Computed values

rhombohedral Nb3V8Pt (space group No. 160) by DFT (r2SCAN) → average Bader charge of Nb 0.53 e, average Bader charge of V 0.03 e, average Bader charge of Pt -1.86 e
Ge3Te2Se (space group Pmmn) by r2SCAN+rVV10 → Ge–Se nearest-neighbor distance 2.54 Å, Ge–Te nearest-neighbor distance 2.89 Å
γ-Bi2MoO6(110) grown on orthorhombic Bi2GeO5(110) by r2SCAN+rVV10 → ideal work of separation 1.48 J m-2, closest atomic contact across the interface 2.19 Å, interfacial dipole energy 1.13 eV
monoclinic C24H18Cu2I2N4O3 (space group No. 5), Cu vacancy (V_Cu), in equilibrium with the host's decomposition products by r2SCAN+rVV10 with HSE06 band edges (remark: further charges may be stable) → midgap formation energy 0.31 eV